DFT results

a-NiWB (atomic ratio Ni:W:B = 50:38:12) by r²SCAN (remark: a learned potential made the glass; this method failed its lab check) => total thermal conductivity κ at 300 K 5.65 W m-1 K-1, electron thermal conductivity at 300 K 5.06 W m-1 K-1, κph at 300 K 0.59 W m-1 K-1